Formula, Space group, System, Method, Remark, Result
YMg4Ga2, Cmmm, (010) surface, r2SCAN, -, "molecular N2 adsorption energy (DFT, r2SCAN) -0.55 eV"
Ba2InPt2, No. 15, -, r2SCAN, -, ⟨q_Bader⟩(Ba) 1.21 e; ⟨q_Bader⟩(Pt) -1.19 e; ⟨q_Bader⟩(In) -0.03 e
"amorphous Al2O3-B2O3-SiO2 (30.4 mol% Al2O3 and 29.6 mol% B2O3, balance SiO2)", -, -, r2SCAN+rVV10, a learned potential made the glass, clamped-ion relative permittivity 2.36; static dielectric constant (electronic + ionic) 5.42
InTe, No. 166, -, HSE06 + spin-orbit coupling, -, intrinsic thermopower at 600 K with a scattering rate proportional to the density of states 256 uV/K; intrinsic thermopower at 900 K with a scattering rate proportional to the density of states 135 uV/K